{"compound": "half-Heusler TiIrSb", "space_group": "F-43m, #216", "method": "r2SCAN", "remark": "signs depend on the cell's orientation", "ions' part of the Pockels coefficient (r41) [pm/V]": -0.97}